DFT results

1. emplectite (BiCuS2), n-type conduction: r²SCAN + SOC (remark: The undoped crystal's own electrons and holes change the coefficient by 10 μV/K or more up to 10¹⁸ per cm³ at 600 K and up to 10²⁰ at 900 K, and the second set's often at heavier doping and lower temperature too. Those values hang on the gap, and on giving electrons and holes the same relaxation time. r2SCAN usually makes a gap too narrow) S (900 K, doping 1e+18 cm⁻³) -192 μV/K, S (900 K, doping 1e+19 cm⁻³) -279 μV/K, S (900 K, doping 1e+20 cm⁻³) -346 μV/K, S (900 K, doping 1e+21 cm⁻³) -173 μV/K
2. Li2HfO3 (lithium hafnate) in #15, hole carriers: HSE06 + SOC S (900 K, doping 1e+18 cm⁻³) 835 μV/K, S (900 K, doping 1e+19 cm⁻³) 636 μV/K, S (900 K, doping 1e+20 cm⁻³) 440 μV/K, S (900 K, doping 1e+21 cm⁻³) 253 μV/K
3. BaCa2Te3 in #164, hole carriers: r²SCAN + SOC S (900 K, doping 1e+18 cm⁻³) 599 μV/K, S (900 K, doping 1e+19 cm⁻³) 402 μV/K, S (900 K, doping 1e+20 cm⁻³) 213 μV/K, S (900 K, doping 1e+21 cm⁻³) 64 μV/K
4. rhombohedral antimony telluride in #166, hole carriers: r²SCAN + SOC (remark: The undoped crystal's own electrons and holes change the coefficient by 10 μV/K or more up to 10¹⁸ per cm³ at 300 K, up to 10¹⁹ at 600 K and up to 10²⁰ at 900 K, and the second set's often at heavier doping and lower temperature too. Those values hang on the gap, and on giving electrons and holes the same relaxation time. r2SCAN usually makes a gap too narrow. HSE06 gives these bands a gap of 0.04 eV) S (900 K, doping 1e+18 cm⁻³) 43 μV/K, S (900 K, doping 1e+19 cm⁻³) 81 μV/K, S (900 K, doping 1e+20 cm⁻³) 198 μV/K, S (900 K, doping 1e+21 cm⁻³) 94 μV/K
5. PtF4 (platinum tetrafluoride) in #43, n-type conduction: r²SCAN + SOC (remark: The electrons are so heavy that they may hop rather than move in bands, which the calculation assumes) S (900 K, doping 1e+18 cm⁻³) -848 μV/K, S (900 K, doping 1e+19 cm⁻³) -655 μV/K, S (900 K, doping 1e+20 cm⁻³) -457 μV/K, S (900 K, doping 1e+21 cm⁻³) -257 μV/K
6. zinc-blende gallium arsenide, n-type conduction: r²SCAN + SOC S (900 K, doping 1e+18 cm⁻³) -347 μV/K, S (900 K, doping 1e+19 cm⁻³) -220 μV/K, S (900 K, doping 1e+20 cm⁻³) -175 μV/K
7. Li6WN4 (lithium nitridotungstate) in #137, hole carriers: HSE06 + SOC S (900 K, doping 1e+18 cm⁻³) 778 μV/K, S (900 K, doping 1e+19 cm⁻³) 580 μV/K, S (900 K, doping 1e+20 cm⁻³) 384 μV/K, S (900 K, doping 1e+21 cm⁻³) 200 μV/K
8. BiCuP2Se6 in #148, n-type conduction: r²SCAN + SOC (remark: The undoped crystal's own electrons and holes change the coefficient by 10 μV/K or more up to 10¹⁸ per cm³ at 900 K, and the second set's often at heavier doping and lower temperature too. Those values hang on the gap, and on giving electrons and holes the same relaxation time. r2SCAN usually makes a gap too narrow) S (900 K, doping 1e+18 cm⁻³) -632 μV/K, S (900 K, doping 1e+19 cm⁻³) -452 μV/K, S (900 K, doping 1e+20 cm⁻³) -261 μV/K, S (900 K, doping 1e+21 cm⁻³) -82 μV/K
9. NdZnSbO in #129, n-type conduction: DFT-HSE06 S (900 K, doping 1e+18 cm⁻³) -328 μV/K, S (900 K, doping 1e+19 cm⁻³) -331 μV/K, S (900 K, doping 1e+20 cm⁻³) -180 μV/K, S (900 K, doping 1e+21 cm⁻³) -116 μV/K
10. Tl2C2O4 in P21/c, electrons: r²SCAN + SOC S (900 K, doping 1e+18 cm⁻³) -770 μV/K, S (900 K, doping 1e+19 cm⁻³) -572 μV/K, S (900 K, doping 1e+20 cm⁻³) -374 μV/K, S (900 K, doping 1e+21 cm⁻³) -179 μV/K
11. Pb3GeO5 in #4, hole carriers: r²SCAN + SOC S (900 K, doping 1e+18 cm⁻³) 748 μV/K, S (900 K, doping 1e+19 cm⁻³) 550 μV/K, S (900 K, doping 1e+20 cm⁻³) 353 μV/K, S (900 K, doping 1e+21 cm⁻³) 166 μV/K
12. Li4As2O7 (lithium pyroarsenate) in #2, hole carriers: r²SCAN + SOC (remark: The holes are so heavy that they may hop rather than move in bands, which the calculation assumes) S (900 K, doping 1e+18 cm⁻³) 814 μV/K, S (900 K, doping 1e+19 cm⁻³) 615 μV/K, S (900 K, doping 1e+20 cm⁻³) 417 μV/K, S (900 K, doping 1e+21 cm⁻³) 218 μV/K
13. CaMgGe in #62, hole carriers: HSE06 + SOC S (900 K, doping 1e+18 cm⁻³) -20 μV/K, S (900 K, doping 1e+19 cm⁻³) 62 μV/K, S (900 K, doping 1e+20 cm⁻³) 182 μV/K, S (900 K, doping 1e+21 cm⁻³) 94 μV/K
14. KSb(PO4)2 in #148, n-type conduction: r²SCAN + SOC S (900 K, doping 1e+18 cm⁻³) -637 μV/K, S (900 K, doping 1e+19 cm⁻³) -439 μV/K, S (900 K, doping 1e+20 cm⁻³) -246 μV/K, S (900 K, doping 1e+21 cm⁻³) -71 μV/K
15. AgMg2InSe4 in #121, n-type conduction: r²SCAN + SOC S (900 K, doping 1e+18 cm⁻³) -419 μV/K, S (900 K, doping 1e+19 cm⁻³) -228 μV/K, S (900 K, doping 1e+20 cm⁻³) -84 μV/K
16. BaSnGeO5 in #15, n-type conduction: r²SCAN + SOC S (900 K, doping 1e+18 cm⁻³) -504 μV/K, S (900 K, doping 1e+19 cm⁻³) -308 μV/K, S (900 K, doping 1e+20 cm⁻³) -133 μV/K
17. zinc-blende GaP in F-43m, holes: HSE06 + SOC S (900 K, doping 1e+18 cm⁻³) 675 μV/K, S (900 K, doping 1e+19 cm⁻³) 477 μV/K, S (900 K, doping 1e+20 cm⁻³) 283 μV/K, S (900 K, doping 1e+21 cm⁻³) 114 μV/K
18. Sr3GeO in Pnma, electrons: HSE06 + SOC S (900 K, doping 1e+18 cm⁻³) -367 μV/K, S (900 K, doping 1e+19 cm⁻³) -352 μV/K, S (900 K, doping 1e+20 cm⁻³) -179 μV/K
19. orthorhombic yttrium cobaltite, n-type conduction: r²SCAN+U + SOC S (900 K, doping 1e+18 cm⁻³) -814 μV/K, S (900 K, doping 1e+19 cm⁻³) -616 μV/K, S (900 K, doping 1e+20 cm⁻³) -418 μV/K, S (900 K, doping 1e+21 cm⁻³) -224 μV/K
20. γ-lithium thiophosphate, hole carriers: HSE06 + SOC S (900 K, doping 1e+18 cm⁻³) 791 μV/K, S (900 K, doping 1e+19 cm⁻³) 592 μV/K, S (900 K, doping 1e+20 cm⁻³) 396 μV/K, S (900 K, doping 1e+21 cm⁻³) 209 μV/K
21. LaSeF (lanthanum fluoride selenide) in #194, hole carriers: HSE06 + SOC S (900 K, doping 1e+18 cm⁻³) 671 μV/K, S (900 K, doping 1e+19 cm⁻³) 473 μV/K, S (900 K, doping 1e+20 cm⁻³) 280 μV/K, S (900 K, doping 1e+21 cm⁻³) 119 μV/K
22. In2Te2S in Imm2, electrons: HSE06 + SOC S (900 K, doping 1e+18 cm⁻³) -500 μV/K, S (900 K, doping 1e+19 cm⁻³) -318 μV/K, S (900 K, doping 1e+20 cm⁻³) -201 μV/K
23. BaLaAuTe3 in #63, hole carriers: HSE06 + SOC S (900 K, doping 1e+18 cm⁻³) 575 μV/K, S (900 K, doping 1e+19 cm⁻³) 382 μV/K, S (900 K, doping 1e+20 cm⁻³) 204 μV/K, S (900 K, doping 1e+21 cm⁻³) 65 μV/K
24. Ca2BiF in #14, hole carriers: r²SCAN + SOC (remark: The undoped crystal's own electrons and holes change the coefficient by 10 μV/K or more up to 10¹⁸ per cm³ at 900 K, and the second set's often at heavier doping and lower temperature too. Those values hang on the gap, and on giving electrons and holes the same relaxation time. r2SCAN usually makes a gap too narrow) S (900 K, doping 1e+18 cm⁻³) 574 μV/K, S (900 K, doping 1e+19 cm⁻³) 393 μV/K, S (900 K, doping 1e+20 cm⁻³) 207 μV/K, S (900 K, doping 1e+21 cm⁻³) 85 μV/K